[r2SCAN meta-GGA] CuC2N8·H2O [C2/c]: total magnetic moment per atom = 0.00 μB per atom
[r2SCAN meta-GGA] Mg4RhPdGe2 [P-6m2]: cell volume per atom = 17.5 Å³ per atom
[r²SCAN+U+rVV10] Tl3TiBr6 [P21/c]: valence band edge splitting ΔEv between spin channels = 0.59 eV, spin splitting between the conduction band edges = 0.62 eV
[r²SCAN with HSE06 band edges] MgZn3O4 [Pmn21], Zn-on-Mg antisite (Zn_Mg), in the growth limit that most favours this defect: ΔEf(q = 0) with the Fermi energy at the VBM = -0.10 eV
[r2SCAN meta-GGA] SrBe2H6 [C2/m]: dNN(Be–H) = 1.39 Å, dNN(Sr–H) = 2.50 Å
[r²SCAN+U+rVV10 shifted to the HSE06 gap] CdIn2CrCl6 [I4/m]: refractive index in the long-wavelength limit = 2.00, electronic dielectric constant = 4.01, index of refraction at 589 nm = 2.08, long-wavelength Δn = 0.042, optical birefringence at 589 nm = 0.076, photon energy hν at the 1 per micron onset of direct absorption = 2.88 eV
[r²SCAN+rVV10] C2H3AgN3O4Re [P-1]: formation energy per atom = -0.63 eV/atom
[r2SCAN meta-GGA] Ca2AuZnSn2 [P-6m2]: reflectance at 450 nm = 49 %, reflectance at 550 nm = 65 %, reflectance at 633 nm = 56 %, reflectance at 650 nm = 54 %
[r²SCAN+rVV10] P213 CoSi(110) on Fd-3m Lu2Sn2O7(110) (remark: this method failed a lab check: work of separation): work of separation = 1.44 J/m²
[r2SCAN meta-GGA] LiSrAlF6 [P-31c]: mass density = 3.43 g/cm3, E_compound − E_competing phases = -2 meV atom⁻¹, cohesive energy = 5.23 eV/atom [measured: density = 3.45 g/cm³ (trigonal, 300 K)]
[r²SCAN+rVV10] Sc3InN(100) (Pm-3m)/Ba2ZnBi2(010) (Ibam) interface (remark: this method failed a lab check: work of separation): work of separation = 0.94 J/m²
[r2SCAN meta-GGA] Sr8PtIn2 [C2/m]: stiffness matrix element C11 = 31.7 GPa, stiffness matrix element C12 = 14.7 GPa, stiffness matrix element C13 = 14.7 GPa, stiffness matrix element C22 = 38.9 GPa, stiffness matrix element C23 = 14.8 GPa, stiffness matrix element C33 = 36.2 GPa
[r²SCAN+rVV10] Ba3Bi2O [Pbam]: b-axis electron effective mass = 0.28 m_e, electron effective mass along [100] = 1.1 m_e, electron effective mass along c = 1.1 m_e
[HSE06 hybrid DFT] hexagonal CdTe, uniaxial strain ∥ [0001]: +1%, transverse dimensions constant: lowest q = 0 optical phonon frequency ν_opt (minus sign if imaginary) = 31.35 1/cm
[r2SCAN meta-GGA] CaAu2Al [Pnma]: bulk modulus B0 = 79 GPa
[r2SCAN meta-GGA] VCuZn [I4mm]: bulk modulus B0 = 128 GPa
[r2SCAN meta-GGA] perovskite KZnF3: rms atomic displacement of potassium per Cartesian direction at 298 K = 0.118 Å, rms atomic displacement of zinc per Cartesian direction at 298 K = 0.077 Å, rms atomic displacement of fluorine per Cartesian direction at 298 K = 0.123 Å
[r²SCAN+D3(BJ)] HfZrTiTeS5 [P1]: cell parameter a = 6.276 Å, unit-cell edge length b = 6.279 Å, cell parameter along the c axis = 7.094 Å, mass density = 4.796 g/cm3, average nearest-neighbor distance = 2.502 Å
[r²SCAN with spin–orbit coupling] LaAgOTe [P4/nmm], holes: (S²σ/τ)_max at T = 300 K = 3.6 ×10¹⁰ W/(m K² s), (S²σ/τ)_max at T = 600 K = 13 ×10¹⁰ W/(m K² s), (S²σ/τ)_max at T = 900 K = 24 ×10¹⁰ W/(m K² s)
[r²SCAN with spin–orbit coupling] La2Te2S [Cmc21], electrons: S (900 K, doping 1e+18 cm⁻³) = -586 uV/K, S (900 K, doping 1e+19 cm⁻³) = -389 uV/K, S (900 K, doping 1e+20 cm⁻³) = -201 uV/K, S (900 K, doping 1e+21 cm⁻³) = -63 uV/K
[HSE06 hybrid DFT] ZnScCrO4 [Imma]: calculated lowest direct bandgap = 4.76 eV
[r²SCAN+U shifted to the HSE06 gap] KBaTiF6 [C2/c]: refractive index in the long-wavelength limit = 1.44, electronic dielectric constant = 2.09, index of refraction at 589 nm = 1.45, long-wavelength Δn = 0.015, optical birefringence at 589 nm = 0.015, Abbe coefficient = 75
[r2SCAN meta-GGA] Sr2Rh3PdAs4 [P-4m2]: electric field gradient (EFG) Vzz at strontium nuclei = -0.37 ×10²¹ V/m², η of the EFG at Sr = 0.69, magnitude of e²qQ/h at the Sr site = 2.75 MHz, highest NQR transition frequency for Sr = 0.439 MHz
[r²SCAN+rVV10 shifted to the HSE06 gap] HoCl2F [Immm] (remark: 4f levels left out): photon energy hν at the 1 per micron onset of direct absorption = 6.17 eV, calculated E_onset − Eg = 0.44 eV, photon energy hν at the 10 per micron onset of direct absorption = 6.59 eV, direct absorption coefficient at 589 nm = 0.00 per μm, ideal solar cell efficiency η (thickness L = 0.5 μm, direct absorption) = 0.0 %
[r²SCAN+U] Bi3Mn3O11 [Pn-3]: bulk modulus B0 = 167 GPa
[r²SCAN+U] Ba2CrZrO6 [I4/mmm]: electric field gradient (EFG) Vzz at barium nuclei = 3.23 ×10²¹ V/m², η of the EFG at Ba = 0.00, magnitude of e²qQ/h at the Ba site = 18.5 MHz, highest NQR transition frequency for Ba = 9.23 MHz, electric field gradient (EFG) Vzz at chromium nuclei = -8.02 ×10²¹ V/m², η of the EFG at Cr = 0.00
[r²SCAN+rVV10] Sr2Sb2O2Te3 [C2/m]: electric field gradient (EFG) Vzz at strontium nuclei = 5.00 ×10²¹ V/m², η of the EFG at Sr = 0.63, magnitude of e²qQ/h at the Sr site = 36.8 MHz, highest NQR transition frequency for Sr = 5.94 MHz, electric field gradient (EFG) Vzz at antimony nuclei = -11.2 ×10²¹ V/m², η of the EFG at Sb = 0.33
[r²SCAN with HSE06 band edges] ZnAs2 [P21/c], S on As's site, site 4e at 0.07 0.74 0.89, in the growth that favours it most: ΔEf(q = +1) with the Fermi energy at the VBM = 1.09 eV, ΔEf(q = -1) with the Fermi energy at the VBM = 2.43 eV
[r²SCAN with spin–orbit coupling] HfFeCoSn [F-43m]: m_orb(Fe) for M ∥ c = 0.042 μ_B, m_orb(Co) for M ∥ c = 0.067 μ_B, orbital moment of Co for a-axis magnetisation = 0.063 μ_B
[r2SCAN meta-GGA] Ca2Cu3 [Cmce]: reflectance at 450 nm = 50 %, reflectance at 550 nm = 60 %, reflectance at 633 nm = 70 %, reflectance at 650 nm = 70 %
[HSE06 with spin–orbit coupling] LiHSO4 [P21/c], electrons: S (900 K, doping 1e+18 cm⁻³) = -571 uV/K, S (900 K, doping 1e+19 cm⁻³) = -374 uV/K, S (900 K, doping 1e+20 cm⁻³) = -186 uV/K
[r²SCAN+rVV10] TaSbF10 [P-1]: B/G ratio = 1.36, longitudinal sound velocity = 2.64 km s⁻¹, vt = 1.61 km s⁻¹, Debye velocity = 1.78 km s⁻¹, Debye temp. = 218 K, glass limit of κ_lat = 0.55 W/(m K)